In$_{7}$HfV$_{7}$O$_{28}$(CO$_{4}$) [Cm] | a learned potential, harmonic, on a structure that the potential relaxed and DFT didn't | edge ratio ν$_{high}$/ν$_{low}$ of the lowest-lying vibrational band gap predicted by an ML potential (1 for a gapless spectrum) 1.02 | zero-point vibrational energy (ZPVE) from a machine-learning interatomic potential 76.7 meV atom⁻¹ | harmonic lattice entropy at 298 K from ML force field phonons 898 J/(mol K)
FeGaB [Cmmm] | PET-OMat, harmonic, on a structure that the potential relaxed and DFT didn't | edge ratio ν$_{high}$/ν$_{low}$ of the lowest-lying vibrational band gap predicted by an ML potential (1 for a gapless spectrum) 1.41 | zero-point vibrational energy (ZPVE) from a machine-learning interatomic potential 60.3 meV atom⁻¹ | harmonic lattice entropy at 298 K from ML force field phonons 67.8 J/(mol K)
Cu2Cd2O5 [Pna21] | PET-MAD, harmonic, on a structure that the potential relaxed and DFT didn't | edge ratio ν$_{high}$/ν$_{low}$ of the lowest-lying vibrational band gap predicted by an ML potential (1 for a gapless spectrum) 1.04 | zero-point vibrational energy (ZPVE) from a machine-learning interatomic potential 61.5 meV atom⁻¹ | harmonic lattice entropy at 298 K from ML force field phonons 199.8 J/(mol K)
Ga2HfO5 [P2/m] | PET-MAD, harmonic, on a structure that the potential relaxed and DFT didn't | edge ratio ν$_{high}$/ν$_{low}$ of the lowest-lying vibrational band gap predicted by an ML potential (1 for a gapless spectrum) 1 | zero-point vibrational energy (ZPVE) from a machine-learning interatomic potential 69.1 meV atom⁻¹ | harmonic lattice entropy at 298 K from ML force field phonons 149.6 J/(mol K)
LiSi3P3 [Pbam] | a learned potential, harmonic, on a structure that the potential relaxed and DFT didn't | edge ratio ν$_{high}$/ν$_{low}$ of the lowest-lying vibrational band gap predicted by an ML potential (1 for a gapless spectrum) 1 | zero-point vibrational energy (ZPVE) from a machine-learning interatomic potential 56.8 meV atom⁻¹ | harmonic lattice entropy at 298 K from ML force field phonons 146.3 J/(mol K)
Ag4RuO5 [P-1] | PET-OMat, harmonic, on a structure that the potential relaxed and DFT didn't | edge ratio ν$_{high}$/ν$_{low}$ of the lowest-lying vibrational band gap predicted by an ML potential (1 for a gapless spectrum) 1.02 | zero-point vibrational energy (ZPVE) from a machine-learning interatomic potential 46.1 meV atom⁻¹ | harmonic lattice entropy at 298 K from ML force field phonons 304 J/(mol K)
Ba2CaMnSe4 [P21/m] | PET-OMat, harmonic, on a structure that the potential relaxed and DFT didn't | edge ratio ν$_{high}$/ν$_{low}$ of the lowest-lying vibrational band gap predicted by an ML potential (1 for a gapless spectrum) 1 | zero-point vibrational energy (ZPVE) from a machine-learning interatomic potential 21.9 meV atom⁻¹ | harmonic lattice entropy at 298 K from ML force field phonons 333.6 J/(mol K)
AuGaHfO$_{3}$ [P2$_{1}$/c] | PET-MAD, harmonic, on a structure that the potential relaxed and DFT didn't | edge ratio ν$_{high}$/ν$_{low}$ of the lowest-lying vibrational band gap predicted by an ML potential (1 for a gapless spectrum) 1.02 | zero-point vibrational energy (ZPVE) from a machine-learning interatomic potential 57.8 meV atom⁻¹ | harmonic lattice entropy at 298 K from ML force field phonons 147.6 J/(mol K)
α-cadmium sulphate (CdSO4) | a learned potential, harmonic, on a structure that the potential relaxed and DFT didn't | edge ratio ν$_{high}$/ν$_{low}$ of the lowest-lying vibrational band gap predicted by an ML potential (1 for a gapless spectrum) 1.09 | zero-point vibrational energy (ZPVE) from a machine-learning interatomic potential 89.9 meV atom⁻¹ | harmonic lattice entropy at 298 K from ML force field phonons 120.6 J/(mol K) [measured: standard entropy 123 J/(mol K) (orthorhombic, 298 K)]
B4 MgO | a learned potential, harmonic, on a structure that the potential relaxed and DFT didn't | edge ratio ν$_{high}$/ν$_{low}$ of the lowest-lying vibrational band gap predicted by an ML potential (1 for a gapless spectrum) 1 | zero-point vibrational energy (ZPVE) from a machine-learning interatomic potential 76.9 meV atom⁻¹ | harmonic lattice entropy at 298 K from ML force field phonons 28.6 J/(mol K) [measured: MgO (Fm-3m): standard entropy 26.94 J/(mol K) (298.15 K)]
RbIn2Sn2 [I4/mmm] | a learned potential, harmonic, on a structure that the potential relaxed and DFT didn't | edge ratio ν$_{high}$/ν$_{low}$ of the lowest-lying vibrational band gap predicted by an ML potential (1 for a gapless spectrum) 1.13 | zero-point vibrational energy (ZPVE) from a machine-learning interatomic potential 16.4 meV atom⁻¹ | harmonic lattice entropy at 298 K from ML force field phonons 247.5 J/(mol K)
Sc$_{9}$V$_{3}$Mo$_{8}$Ge$_{4}$Si$_{12}$ [Pm], element: Ge | a learned potential, harmonic, on a structure that the potential relaxed and DFT didn't | edge ratio ν$_{high}$/ν$_{low}$ of the lowest-lying vibrational band gap predicted by an ML potential (1 for a gapless spectrum) 1.03 | zero-point vibrational energy (ZPVE) from a machine-learning interatomic potential 47.8 meV atom⁻¹ | harmonic lattice entropy at 298 K from ML force field phonons 828 J/(mol K) | germanium phonon band centre from a machine-learned interatomic potential 215 1/cm | rms displacement of Ge along one axis at 298 K from a machine-learned potential 0.060 angstrom
Sr$_{3}$Nb$_{2}$CS$_{4}$ [C2/c] | PET-OMat, harmonic, on a structure that the potential relaxed and DFT didn't | edge ratio ν$_{high}$/ν$_{low}$ of the lowest-lying vibrational band gap predicted by an ML potential (1 for a gapless spectrum) 1.34 | zero-point vibrational energy (ZPVE) from a machine-learning interatomic potential 38.9 meV atom⁻¹ | harmonic lattice entropy at 298 K from ML force field phonons 311 J/(mol K)
TiSnO$_{4}$ [I4$_{1}$md], element: Ti | a learned potential, harmonic, on a structure that the potential relaxed and DFT didn't | edge ratio ν$_{high}$/ν$_{low}$ of the lowest-lying vibrational band gap predicted by an ML potential (1 for a gapless spectrum) 1.02 | zero-point vibrational energy (ZPVE) from a machine-learning interatomic potential 72.7 meV atom⁻¹ | harmonic lattice entropy at 298 K from ML force field phonons 102.6 J/(mol K) | titanium phonon band centre from a machine-learned interatomic potential 284 1/cm | rms displacement of Ti along one axis at 298 K from a machine-learned potential 0.083 angstrom
CsRuClO$_{4}$ [F$\bar{4}$3m] | PET-MAD, harmonic, on a structure that the potential relaxed and DFT didn't | edge ratio ν$_{high}$/ν$_{low}$ of the lowest-lying vibrational band gap predicted by an ML potential (1 for a gapless spectrum) 2.66 | zero-point vibrational energy (ZPVE) from a machine-learning interatomic potential 52.8 meV atom⁻¹ | harmonic lattice entropy at 298 K from ML force field phonons 266.7 J/(mol K)
Ca$_{8}$PbCu$_{7}$F$_{32}$ [Cmmm], element: Pb | a learned potential, harmonic, on a structure that the potential relaxed and DFT didn't | edge ratio ν$_{high}$/ν$_{low}$ of the lowest-lying vibrational band gap predicted by an ML potential (1 for a gapless spectrum) 1 | zero-point vibrational energy (ZPVE) from a machine-learning interatomic potential 49.1 meV atom⁻¹ | harmonic lattice entropy at 298 K from ML force field phonons 1186 J/(mol K) | lead phonon band centre from a machine-learned interatomic potential 87 1/cm | rms displacement of Pb along one axis at 298 K from a machine-learned potential 0.108 angstrom
Y$_{2}$Mn$_{2}$O$_{5}$ [Pnnm] | PET-OMat, harmonic, on a structure that the potential relaxed and DFT didn't | edge ratio ν$_{high}$/ν$_{low}$ of the lowest-lying vibrational band gap predicted by an ML potential (1 for a gapless spectrum) 1 | zero-point vibrational energy (ZPVE) from a machine-learning interatomic potential 52.9 meV atom⁻¹ | harmonic lattice entropy at 298 K from ML force field phonons 206.1 J/(mol K)
Mg$_{4}$SnB$_{2}$ [Cm] | PET-MAD, harmonic, on a structure that the potential relaxed and DFT didn't | edge ratio ν$_{high}$/ν$_{low}$ of the lowest-lying vibrational band gap predicted by an ML potential (1 for a gapless spectrum) 1 | zero-point vibrational energy (ZPVE) from a machine-learning interatomic potential 50.7 meV atom⁻¹ | harmonic lattice entropy at 298 K from ML force field phonons 175.7 J/(mol K)
Ni3Cu3Te [C2/m] | PET-OMat, harmonic, on a structure that the potential relaxed and DFT didn't | edge ratio ν$_{high}$/ν$_{low}$ of the lowest-lying vibrational band gap predicted by an ML potential (1 for a gapless spectrum) 1 | zero-point vibrational energy (ZPVE) from a machine-learning interatomic potential 31.6 meV atom⁻¹ | harmonic lattice entropy at 298 K from ML force field phonons 227.5 J/(mol K)
PbZn$_{15}$Ta$_{8}$N$_{24}$ [P1], element: Pb | a learned potential, harmonic, on a structure that the potential relaxed and DFT didn't | edge ratio ν$_{high}$/ν$_{low}$ of the lowest-lying vibrational band gap predicted by an ML potential (1 for a gapless spectrum) 1.21 | zero-point vibrational energy (ZPVE) from a machine-learning interatomic potential 65.9 meV atom⁻¹ | harmonic lattice entropy at 298 K from ML force field phonons 1046 J/(mol K) | lead phonon band centre from a machine-learned interatomic potential 93 1/cm | rms displacement of Pb along one axis at 298 K from a machine-learned potential 0.092 angstrom
Ag$_{2}$SiSeS$_{2}$ [Cmc2$_{1}$], element: Ag | a learned potential, harmonic, on a structure that the potential relaxed and DFT didn't | edge ratio ν$_{high}$/ν$_{low}$ of the lowest-lying vibrational band gap predicted by an ML potential (1 for a gapless spectrum) 1.12 | zero-point vibrational energy (ZPVE) from a machine-learning interatomic potential 37.5 meV atom⁻¹ | harmonic lattice entropy at 298 K from ML force field phonons 219.6 J/(mol K) | silver phonon band centre from a machine-learned interatomic potential 70 1/cm | rms displacement of Ag along one axis at 298 K from a machine-learned potential 0.211 angstrom
MnMoO$_{4}$ [I4$_{1}$/a] | a learned potential, harmonic, on a structure that the potential relaxed and DFT didn't | edge ratio ν$_{high}$/ν$_{low}$ of the lowest-lying vibrational band gap predicted by an ML potential (1 for a gapless spectrum) 1.58 | zero-point vibrational energy (ZPVE) from a machine-learning interatomic potential 67.4 meV atom⁻¹ | harmonic lattice entropy at 298 K from ML force field phonons 130.2 J/(mol K) [measured: MnMoO4 (monoclinic, C2/m): standard entropy 136 J/(mol K) (298 K)]
In$_{2}$HfO$_{5}$ [Cmcm] | PET-MAD, harmonic, on a structure that the potential relaxed and DFT didn't | edge ratio ν$_{high}$/ν$_{low}$ of the lowest-lying vibrational band gap predicted by an ML potential (1 for a gapless spectrum) 1 | zero-point vibrational energy (ZPVE) from a machine-learning interatomic potential 61.9 meV atom⁻¹ | harmonic lattice entropy at 298 K from ML force field phonons 172.8 J/(mol K)
cubic perovskite SrSiO$_{3}$ | a learned potential, harmonic, on a structure that the potential relaxed and DFT didn't | edge ratio ν$_{high}$/ν$_{low}$ of the lowest-lying vibrational band gap predicted by an ML potential (1 for a gapless spectrum) 1.03 | zero-point vibrational energy (ZPVE) from a machine-learning interatomic potential 77.7 meV atom⁻¹ | harmonic lattice entropy at 298 K from ML force field phonons 72.5 J/(mol K) [measured: SrSiO3 (C2/c): standard entropy 23 cal/(mol K) (298 K)]
NaBa$_{15}$Sr$_{7}$GdAs$_{16}$ [P1] | a learned potential, harmonic, on a structure that the potential relaxed and DFT didn't | edge ratio ν$_{high}$/ν$_{low}$ of the lowest-lying vibrational band gap predicted by an ML potential (1 for a gapless spectrum) 1 | zero-point vibrational energy (ZPVE) from a machine-learning interatomic potential 19.2 meV atom⁻¹ | harmonic lattice entropy at 298 K from ML force field phonons 1836 J/(mol K)
Si$_{2}$BP [I$\bar{4}$2d] | a learned potential, harmonic, on a structure that the potential relaxed and DFT didn't | edge ratio ν$_{high}$/ν$_{low}$ of the lowest-lying vibrational band gap predicted by an ML potential (1 for a gapless spectrum) 1.3 | zero-point vibrational energy (ZPVE) from a machine-learning interatomic potential 80.8 meV atom⁻¹ | harmonic lattice entropy at 298 K from ML force field phonons 56.4 J/(mol K)
Li$_{16}$Mn$_{7}$ZrTe$_{8}$O$_{48}$ [R3] | a learned potential, harmonic, on a structure that the potential relaxed and DFT didn't | edge ratio ν$_{high}$/ν$_{low}$ of the lowest-lying vibrational band gap predicted by an ML potential (1 for a gapless spectrum) 1.07 | zero-point vibrational energy (ZPVE) from a machine-learning interatomic potential 78.3 meV atom⁻¹ | harmonic lattice entropy at 298 K from ML force field phonons 1160 J/(mol K)
Ca$_{8}$Cr$_{3}$RhV$_{4}$O$_{24}$ [P$\bar{1}$] | a learned potential, harmonic, on a structure that the potential relaxed and DFT didn't | edge ratio ν$_{high}$/ν$_{low}$ of the lowest-lying vibrational band gap predicted by an ML potential (1 for a gapless spectrum) 1 | zero-point vibrational energy (ZPVE) from a machine-learning interatomic potential 67.0 meV atom⁻¹ | harmonic lattice entropy at 298 K from ML force field phonons 712 J/(mol K)
ZnHfO$_{3}$ [Pc] | PET-MAD, harmonic, on a structure that the potential relaxed and DFT didn't | edge ratio ν$_{high}$/ν$_{low}$ of the lowest-lying vibrational band gap predicted by an ML potential (1 for a gapless spectrum) 1 | zero-point vibrational energy (ZPVE) from a machine-learning interatomic potential 64.8 meV atom⁻¹ | harmonic lattice entropy at 298 K from ML force field phonons 100.5 J/(mol K)
Sr$_{2}$GeO$_{3}$ [P2$_{1}$/c] | PET-MAD, harmonic, on a structure that the potential relaxed and DFT didn't | edge ratio ν$_{high}$/ν$_{low}$ of the lowest-lying vibrational band gap predicted by an ML potential (1 for a gapless spectrum) 1.18 | zero-point vibrational energy (ZPVE) from a machine-learning interatomic potential 48.8 meV atom⁻¹ | harmonic lattice entropy at 298 K from ML force field phonons 157.8 J/(mol K)
LiAlHO [Cm] | PET-MAD, harmonic, on a structure that the potential relaxed and DFT didn't | edge ratio ν$_{high}$/ν$_{low}$ of the lowest-lying vibrational band gap predicted by an ML potential (1 for a gapless spectrum) 1.03 | zero-point vibrational energy (ZPVE) from a machine-learning interatomic potential 103.3 meV atom⁻¹ | harmonic lattice entropy at 298 K from ML force field phonons 47.6 J/(mol K)
MgWAg$_{2}$ [P4/nmm] | PET-MAD, harmonic, on a structure that the potential relaxed and DFT didn't | edge ratio ν$_{high}$/ν$_{low}$ of the lowest-lying vibrational band gap predicted by an ML potential (1 for a gapless spectrum) 1 | zero-point vibrational energy (ZPVE) from a machine-learning interatomic potential 26.1 meV atom⁻¹ | harmonic lattice entropy at 298 K from ML force field phonons 153.6 J/(mol K)